Q: What does r2SCAN+U give for NiBa<sub>2</sub>O<sub>4</sub> (space group I4/mmm) (at a temperature of 300 K) (remark: metallic, and in good metals electrons carry most of the heat; the lattice part leaves out scattering by electrons, so may be too high)?
A: The lattice thermal conductivity (κ<sub>l</sub>) along [100] is 5.2 W m-1 K-1, the lattice thermal conductivity along the b axis is 5.2 W m-1 K-1 and the c-axis phonon thermal conductivity k<sub>ph</sub> is 3.3 W m-1 K-1.

Task: estimate the r2SCAN result for ZnCr5S8 (space group I-4m2) (at 300 K).
Answer: lattice thermal conductivity (κ<sub>l</sub>) along [100] 12 W m-1 K-1, lattice thermal conductivity along the b axis 12 W m-1 K-1 and c-axis phonon thermal conductivity k<sub>ph</sub> 12 W m-1 K-1

Q: What does r2SCAN+rVV10 give for Ba2Ca2P2O (space group I4/mmm) (at 300 K)?
A: The lattice thermal conductivity κ<sub>L</sub> is 4.5 W m-1 K-1, the κ<sub>lat</sub> without phonon-isotope scattering is 4.6 W m-1 K-1, the lattice thermal conductivity κ<sub>L</sub> for 100 nm grains is 2.8 W m-1 K-1, the phonon thermal diffusivity is 3.0 mm²/s, the heat capacity at constant volume (C<sub>v</sub>) is 1.51 MJ/(m³ K) and the specific-heat-weighted anharmonic phonon linewidth in percent of frequency is 2.1.

Task: estimate the r2SCAN result for EuIr2P2 (space group P3221, #154) (at 300 K).
Answer: lattice thermal conductivity (κ<sub>l</sub>) along [100] 4.3 W m-1 K-1, lattice thermal conductivity along the b axis 4.3 W m-1 K-1 and c-axis phonon thermal conductivity k<sub>ph</sub> 7.9 W m-1 K-1

Task: estimate the r2SCAN result for half-Heusler TiNiSn (space group F-43m) (at 600 K).
Answer: lattice thermal conductivity κ<sub>L</sub> 8.5 W m-1 K-1, κ<sub>lat</sub> without phonon-isotope scattering 8.7 W m-1 K-1, lattice thermal conductivity κ<sub>L</sub> for 100 nm grains 5.5 W m-1 K-1, phonon thermal diffusivity 3.6 mm²/s, heat capacity at constant volume (C<sub>v</sub>) 2.37 MJ/(m³ K) and specific-heat-weighted anharmonic phonon linewidth in percent of frequency 1.2

Q: What does r2SCAN+rVV10 give for CsGaS3 (space group P21/c) (at 300 K)?
A: The lattice thermal conductivity κ<sub>L</sub> is 0.57 W m-1 K-1, the κ<sub>lat</sub> without phonon-isotope scattering is 0.58 W m-1 K-1, the lattice thermal conductivity κ<sub>L</sub> for 100 nm grains is 0.51 W m-1 K-1, the phonon thermal diffusivity is 0.43 mm²/s, the heat capacity at constant volume (C<sub>v</sub>) is 1.33 MJ/(m³ K) and the specific-heat-weighted anharmonic phonon linewidth in percent of frequency is 3.9.

Task: estimate the r2SCAN result for Na2ZnGeO4 (space group Pc) (at 300 K).
Answer: lattice thermal conductivity (κ<sub>l</sub>) along [100] 6.8 W m-1 K-1, lattice thermal conductivity along the b axis 5.1 W m-1 K-1 and c-axis phonon thermal conductivity k<sub>ph</sub> 7.4 W m-1 K-1

Q: What does r2SCAN give for AgRu<sub>2</sub>P<sub>4</sub>O<sub>14</sub> (space group P-1) (at a temperature of 600 K)?
A: The lattice thermal conductivity κ<sub>L</sub> is 1.3 W m-1 K-1, the κ<sub>lat</sub> without phonon-isotope scattering is 1.3 W m-1 K-1, the lattice thermal conductivity κ<sub>L</sub> for 100 nm grains is 1.3 W m-1 K-1, the phonon thermal diffusivity is 0.45 mm²/s, the heat capacity at constant volume (C<sub>v</sub>) is 2.91 MJ/(m³ K) and the specific-heat-weighted anharmonic phonon linewidth in percent of frequency is 6.7.

Q: What does r2SCAN give for Fe2Se3S (space group Pm) (at 600 K)?
A: The lattice thermal conductivity κ<sub>L</sub> is 11 W m-1 K-1, the κ<sub>lat</sub> without phonon-isotope scattering is 12 W m-1 K-1, the lattice thermal conductivity κ<sub>L</sub> for 100 nm grains is 8.1 W m-1 K-1, the phonon thermal diffusivity is 4.3 mm²/s, the heat capacity at constant volume (C<sub>v</sub>) is 2.56 MJ/(m³ K) and the specific-heat-weighted anharmonic phonon linewidth in percent of frequency is 0.63.

Q: What does r2SCAN give for Cs2PdC2 (space group P-3m1) (at 300 K)?
A: The lattice thermal conductivity (κ<sub>l</sub>) along [100] is 1.1 W m-1 K-1, the lattice thermal conductivity along the b axis is 1.1 W m-1 K-1 and the c-axis phonon thermal conductivity k<sub>ph</sub> is 12 W m-1 K-1.

Task: estimate the r2SCAN+U result for SrMn(SeO4)2 (space group R-3, #148) (at 300 K).
Answer: lattice thermal conductivity κ<sub>L</sub> 1.0 W m-1 K-1, κ<sub>lat</sub> without phonon-isotope scattering 1.0 W m-1 K-1, lattice thermal conductivity κ<sub>L</sub> for 100 nm grains 0.99 W m-1 K-1, phonon thermal diffusivity 0.44 mm²/s, heat capacity at constant volume (C<sub>v</sub>) 2.35 MJ/(m³ K) and specific-heat-weighted anharmonic phonon linewidth in percent of frequency 8.0

Task: estimate the r2SCAN result for CuTmB<sub>5</sub>O<sub>10</sub> (space group Ibam) (at a temperature of 300 K).
Answer: lattice thermal conductivity κ<sub>L</sub> 5.4 W m-1 K-1, κ<sub>lat</sub> without phonon-isotope scattering 5.5 W m-1 K-1, lattice thermal conductivity κ<sub>L</sub> for 100 nm grains 4.3 W m-1 K-1, phonon thermal diffusivity 2.2 mm²/s, heat capacity at constant volume (C<sub>v</sub>) 2.43 MJ/(m³ K) and specific-heat-weighted anharmonic phonon linewidth in percent of frequency 1.8